First-principles data

Q: What does PET-MAD, on a structure that it relaxed and DFT didn't give for a (110) slab of B2 TiOs?
A: The adsorption energy of atomic nitrogen with the structure optimized and evaluated by a machine-learning potential is -1.45 eV.